Simulation summary

## PbCu2O2 in I41/amd
LDA+U results
conventional cell volume (20 atoms): 281.9 Å³
volume per atom: 14.10 Å³

## Zn2Mn3O8 in P4_332
r²SCAN+U results
unit cell volume (Z = 4): 548.1 Å³

## V2SnO6 in P-31m
PBEsol results
volume of the conventional unit cell (Z = 1): 93.29 Å³

## In2GaPBi2 in I-4m2
revTPSS results
conventional cell volume (12 atoms): 382.1 Å³

## Lu2Zn2O5 in C2/m
r2SCAN results
unit cell volume (18 atoms): 242.6 Å³
volume per atom: 13.48 Å³

## strontium metavanadate (SrV2O6) in C2/m
r²SCAN+rVV10 results
cell volume V: 213.1 Å³
number of atoms in the cell: 18
volume per atom: 11.84 Å³

## Pb2CdUO6 in P2_1/c
r2SCAN results
volume of the conventional unit cell (20 atoms): 308.0 Å³

## Zr2Mo3Ir in R-3m
HSE06 results
conventional cell volume (hexagonal axes): 315.8 Å³
number of formula units Z: 3
volume per atom: 17.54 Å³

## beta-lithium nitride
r2SCAN results
volume of the unit cell: 67.48 Å³
number of atoms in the cell: 8

## Lu2RuIr in Fm-3m
r²SCAN+rVV10 results
volume of the unit cell (16 atoms): 289.0 Å³

## CuGa2AsTe2 in I-4m2
r²SCAN+rVV10 results
unit cell volume (Z = 2): 304.4 Å³

## CuInSnS4 in I-4
r2SCAN results
cell volume V (14 atoms): 332.6 Å³

## Nb2W3C2N3 in Pm
TPSS results
volume of the conventional unit cell: 106.5 Å³
number of atoms in the cell: 10

## NiZn2Al in P6_3/mmc
r2SCAN results
cell volume (Z = 2): 108.8 Å³
volume per atom: 13.60 Å³

## ordered Mg0.5Zn0.5O in P3m1
PBEsol results
unit cell volume: 47.43 Å³
number of atoms in the cell: 4

## ordered Si0.875Ge0.125 in R3
r2SCAN results
unit-cell volume (hexagonal axes): 446.7 Å³
number of atoms in the cell: 24
volume per atom: 18.61 Å³

## ordered In0.5Al0.5GaO3 in Cm
PBEsol results
unit cell volume: 221.5 Å³
number of atoms in the cell: 20

## Y2Pt2In in P4/mbm
rMS-RPBEl results
cell volume V: 220.5 Å³
number of atoms in the cell: 10

## Lu2PBi in P4/nmm
HSE06 results
conventional cell volume (8 atoms): 230.2 Å³

## SrPdPb3 in I4mm
r2SCAN results
cell volume V (10 atoms): 292.4 Å³
volume per atom: 29.24 Å³

## Nb3VO8 in C2/m
PBEsol results
conventional cell volume (24 atoms): 270.4 Å³

## SnSi4CGe4 in R3m
PET-OMAD-S (machine-learned potential) results
unit cell volume (hexagonal axes, Z = 3): 602.8 Å³

## C8H12O4 in P-1
r²SCAN+D3(BJ)-ATM results
volume of the conventional unit cell: 192.0 Å³
number of atoms in the cell: 24
volume per atom: 8.000 Å³

## Ca2Ni3O8 in R-3m
r²SCAN+rVV10 results
unit cell volume (hexagonal axes, 39 atoms): 431.3 Å³

## Pt2Ni3CoAl6 in Amm2
PBEsol results
cell volume (24 atoms): 302.0 Å³

## ZrGeTe in P4/nmm
PBE results
volume of the unit cell: 132.4 Å³
number of formula units Z: 2

## Zr2TiSiO8 in Imm2
rigid-ion Morse (force field) results
volume of the conventional unit cell: 269.0 Å³
number of atoms in the cell: 24

## Hf2Nb2PdIn in Pm
PET-OMat-S (machine-learned potential) results
volume of the conventional unit cell: 116.2 Å³
number of formula units Z: 1
volume per atom: 19.36 Å³

## ScAu6Zn in Cm
MACE-MPA-0 (machine-learned potential) results
unit cell volume (Z = 6): 854.1 Å³

## BaSrZn in P4/mmm
PBEsol results
unit-cell volume: 226.8 Å³
number of atoms in the cell: 6
volume per atom: 37.80 Å³

## TlPb2SbTe4 in Cmmm
r2SCAN results
cell volume: 552.3 Å³
number of atoms in the cell: 16

## Al5PAsSb3 in Imm2
r2SCAN results
volume of the unit cell: 522.5 Å³
number of atoms in the cell: 20